Computed values

Compound & Symmetry & Case & Method & Remark & Result \\
\hline
tetragonal Na₂MgGeTe₄ & I-4 & - & DFT (PBEsol) & - & harmonic mean of the directional hole effective masses 0.467 m_0 \\
tetragonal Li₂BeSnSe₄ & I-4 & at a pressure of 0.5 GPa & DFT-LDA & - & harmonic mean of the directional hole effective masses 0.466 m_0 \\
cubic AgICl₆ & Fm-3m & - & DFT (r2SCAN) & doubtful: the gap is so narrow that the bands may be inverted & harmonic mean of the directional hole effective masses 0.266 m_0 \\
orthorhombic Lu₂S₃ & Pnma & under uniaxial strain of +2% in the [001] direction & DFT (r2SCAN) & - & harmonic mean of the directional hole effective masses 0.525 m_0; strain energy 1.993 meV per atom; σ_uniaxial (tensile > 0) 1.483 GPa \\
monoclinic Rb₂Na₄Ag₂SO₃ & Pm & - & DFT-LDA & - & harmonic mean of the directional hole effective masses 1.688 m_0 \\
monoclinic C₂H₆Zn & P2₁/c & at a pressure of 2 GPa & HSE12s & doubtful & harmonic mean of the directional hole effective masses 1.908 m_0 \\
KRbCd2Ir2Cl12 & C2 & - & DFT (PBEsol) & doubtful & harmonic mean of the directional hole effective masses 2.753 m_0 \\
tetragonal CsKRb₂Mg₄P₄ & I4mm & - & AM05 & - & harmonic mean of the directional hole effective masses 0.749 m_0 \\
cubic NaBaZnSb & F-43m & - & DFT-LDA & doubtful & harmonic mean of the directional hole effective masses 1.368 m_0 \\
C8H18N2Te4 & C2/m & - & r2SCAN+D3(BJ) & - & harmonic mean of the directional hole effective masses 0.851 m_0 \\
triclinic C₂₂H₂₄S₂ & P-1 & at a pressure of 1.5 GPa & SOGGA & doubtful & harmonic mean of the directional hole effective masses 2.613 m_0 \\
monoclinic Ga₂Al₂NP₃ & Cm & - & TASK & - & harmonic mean of the directional hole effective masses 0.307 m_0 \\
trigonal PbGe₂Se₂Te & P3m1 & - & DFT (r2SCAN) & - & harmonic mean of the directional hole effective masses 0.312 m_0 \\
PbMgSSe & R3m & - & DFT (r2SCAN) & - & harmonic mean of the directional hole effective masses 0.319 m_0 \\
cubic Sn₆SiS₈ & F-43m & - & DFT-LDA & doubtful & harmonic mean of the directional hole effective masses 1.673 m_0 \\
monoclinic C₁₄H₂₄Ge₂ & C2/m & - & DFT-LDA & doubtful & harmonic mean of the directional hole effective masses 7.135 m_0 \\
Ba2CdAl2O6 & C2/m & - & DFT (PBEsol) & doubtful & harmonic mean of the directional hole effective masses 1.476 m_0 \\
orthorhombic Cu₄Ca₂SiGeS₈ & Amm2 & - & DFT (PBEsol) & - & harmonic mean of the directional hole effective masses 0.758 m_0 \\
orthorhombic LaLu₂TaO₇ & Cmcm & - & DFT (PBEsol) & - & harmonic mean of the directional hole effective masses 1.472 m_0 \\
tetragonal MgAu₂O₄ & I4₁/a & - & optPBE-vdW & doubtful & harmonic mean of the directional hole effective masses 1.029 m_0 \\
tetragonal Ba₃Gd₂Se₆ & I4/mmm & - & DFT (PBEsol) & - & harmonic mean of the directional hole effective masses 0.539 m_0; largest on-site spin moment 6.775 Bohr magnetons \\
tetragonal Sr₃Sc₂O₆ & I4/mmm & - & optB88-vdW & - & harmonic mean of the directional hole effective masses 1.284 m_0 \\
C12H28NiP2Se4 & P21/c & at 6 GPa & DFT (r2SCAN) & doubtful & harmonic mean of the directional hole effective masses 7.520 m_0 \\
triclinic MgInAlSeS₃ & P1 & - & DFT (PBEsol) & doubtful & harmonic mean of the directional hole effective masses 1.239 m_0 \\